DFT results

A15 V3Sn (space group Pm-3n, no. 223) / optB86b-vdW / total spin moment 0.00 μB/formula unit
monoclinic Hf7TeO16 (space group Pc, no. 7) / r2SCAN meta-GGA / magnetic moment 0.00 μB per formula unit
monoclinic Zr4TiN (space group C2/c, no. 15) / r2SCAN meta-GGA / net magnetic moment 0.00 μB per formula unit
monoclinic TiO(NO3)2 (space group P2_1/m, no. 11) / r2SCAN+U+rVV10 / net magnetisation per formula unit 0.00 μB
Fe2Pt2PdNi (space group P4mm) / DFT (PBEsol) (remark: another spin order may be lower) / magnetic moment 7.42 μB per formula unit
BaBiO3 (space group Pm-3m) / r2SCAN meta-GGA / net magnetic moment 0.00 μB per formula unit
GdYCuO4 (space group Cmcm) / PBEsol+SOC (remark: another spin order may be lower) / net magnetisation per formula unit 6.95 μB
Fe2Ge3 (space group P-4c2) / r2SCAN0 / total magnetic moment 0.1 μB per formula unit
Ca3SbH(BH4)2 (space group P21) / DFT (PBEsol) / total magnetic moment 0.00 μB/formula unit
hexagonal Ti5Sn3 (space group P6_3/mcm, no. 193) / r2SCAN meta-GGA / magnetic moment per formula unit 0.00 μB
rhombohedral K3NaSn4O6 (space group R3, no. 146) / r2SCAN+rVV10 / magnetic moment 0.00 μB/formula unit
monoclinic Zr2Se3S3 (space group P2_1/m, no. 11) / r2SCAN meta-GGA / net magnetic moment 0.00 μB per formula unit
monoclinic KSi2N3 (space group C2/c, no. 15) / r2SCAN+rVV10 / net moment 0.00 μB/formula unit
orthorhombic Cu2MnSn (space group Cmcm, no. 63) / optB88-vdW (remark: another spin order may be lower) / magnetic moment 3.42 μB per formula unit
CoAg (space group R-3m) / r2SCAN meta-GGA (remark: another spin order may be lower) / total spin moment 1.82 μB per formula unit
orthorhombic ThRhSb (space group Pnma, no. 62) / r2SCAN meta-GGA / total spin moment 0.00 μB/formula unit